C12H14N2NiO4 in C2/c by r²SCAN+rVV10 -> mean Bader basin volume V_Bader of N 9.9 Å^3, mean Bader basin volume V_Bader of H 5.8 Å^3, mean Bader basin volume V_Bader of Ni 9.7 Å^3, mean Bader basin volume V_Bader of C 9.2 Å^3, mean Bader basin volume V_Bader of O 16.0 Å^3
Zn2PAt in I-42d, (110) face, 6.3 Å film by PBEsol -> E_vac − E_CBM 3.83 eV
Sc2CrRh9 in P4/mmm by r²SCAN + spin-orbit coupling -> magneto-crystalline anisotropy energy density K_MCA -0.21 MJ/m³, magnetic anisotropy energy (MAE) -0.22 meV per magnetic atom
LiPbGdSe3 in C2/m by r²SCAN+rVV10 -> magnitude of the spin contribution to the gadolinium magnetic moment in the presence of SOC 6.96 μB
PbBr3 in C2/m by r²SCAN+rVV10 -> formation energy per atom -0.74 eV/atom
GaAl8 in I4/mmm by r2SCAN -> interband contribution to ε_2 at 0.5 eV 142, interband contribution to ε_2 at 0.75 eV 83, interband contribution to ε_2 at 1 eV 38, interband contribution to ε_2 at 1.25 eV 22, interband contribution to ε_2 at 1.5 eV 26, interband contribution to ε_2 at 2 eV 32
ordered Cd0.25Mg0.5Zn0.25S in P3m1 by HSE06 -> average volume per atom 22.6 Å^3/atom
olivine Cd2GeO4 by SCAN -> formation energy per atom -1.54 eV/atom
La3Ni2PtSn3 in P-62m by r2SCAN -> ε_1 at 633 nm 5.0, absorptive part ε_2 of the complex permittivity for 633 nm light 25
Ba3SrNb2O9 in P63/m by r²SCAN shifted to the HSE06 gap -> static refractive index n(0) 1.96, electronic dielectric constant 3.85, RI at 589 nm 2.00, optical birefringence (λ → ∞) 0.072, birefringence value (Δn) at λ = 589 nm 0.078, Abbe no. 35
L10 NiFe in P4/mmm by PBEsol+DMFT -> maximum dynamically screened moment of a d shell in the paramagnetic state 2.075 μB, maximum short-time (τ = 0) d-shell moment 2.498 μB
Cs2S2 in Immm by r²SCAN+rVV10 -> bulk/shear modulus ratio 5.64, longitudinal sound velocity 2.35 km s⁻¹, shear-wave speed c_s 0.89 km s⁻¹, v_m 1.01 km s⁻¹, characteristic Debye temperature Θ 87 K, minimum lattice thermal conductivity 0.19 W m-1 K-1